Compound & Symmetry & System & Functional & Remark & Result & lab value \\
\hline
MnRhAl2 & P4/mmm & - & r2SCAN & - & spectral extent of optical hyperbolicity 0.00 eV; avg. Im ε_inter for λ from 800 to 2500 nm 21 & - \\
Zn2SnO4 (100) [Imma] [spinel (110)] grown on BP (110) [F-43m] & - & - & r2SCAN+rVV10 & - & interfacial work of separation 1.53 J/m2; shortest nearest-neighbor distance across the interface 1.47 Å; interface dipole barrier -0.889 eV & - \\
CsMnGa2(PO4)3·2H2O & C2/c & - & r2SCAN+U & - & nearest-neighbour bond length d(H–O) 0.98 Å; nearest-neighbour bond length d(P–O) 1.51 Å; nearest-neighbour bond length d(Ga–O) 1.86 Å; nearest-neighbour bond length d(Mn–O) 2.08 Å; nearest-neighbour bond length d(Cs–O) 3.09 Å & - \\
FeCo5Pt4 & Amm2 & - & BEEF-vdW & doubtful: it includes the strain energy of another functional's geometry & ΔEf 0.03 eV/atom & - \\
TaNbW & Cmcm & - & r2SCAN & - & Ta-site Vzz 2.02 ×10²¹ V/m²; η of the EFG at Ta 0.13; absolute value of the nuclear quadrupole coupling constant of tantalum 155 MHz; position of the highest-frequency peak in the tantalum NQR spectrum 33.2 MHz; Nb-site Vzz -0.64 ×10²¹ V/m²; η of the EFG at Nb 0.47 & - \\
PdCo2Sn4 & C2/m & +1.6% equibiaxial strain in (100), other strain components zero & HSE06 & - & calculated Eg 0.00 eV & - \\
CaGeO3 & R-3 & - & r2SCAN & - & calculated Eg 4.70 eV & - \\
V3CoNi2 & P4/mmm & - & r2SCAN & - & d ln M/d ln V 7.66; K 206 GPa & - \\
Sr3TeS2 & Immm & substitutional lithium impurity at the strontium site, position 2a, x/a = 0, y/b = 0, z/c = 0 & r2SCAN+rVV10 with HSE06 band edges & further charges may be stable & (0/-1) thermodynamic transition level above the valence band edge 0.34 eV; (0/-1) thermodynamic transition level below the conduction band edge 2.31 eV & - \\
α-PbO2-type GeO2 & - & +5.4% shear deformation between [001] and [010] & DD-r2SCANH & - & calculated Eg 5.30 eV & unstrained GeO2 (rutile, P42/mnm): band gap 4.68 eV \\
Li2MnScS4 & P2/m & - & r2SCAN & - & nearest-neighbour bond length d(Mn–S) 2.43 Å; nearest-neighbour bond length d(Sc–S) 2.54 Å; nearest-neighbour bond length d(Li–S) 2.57 Å & - \\
Y3CuGeS7 & P63 & - & r2SCAN & - & ∂Eg/∂p 26.2 meV/GPa; calculated V(dE_g/dV) -1.64 eV; calculated change in the smallest direct energy gap per unit volumetric strain -1.67 eV; K 62.7 GPa & - \\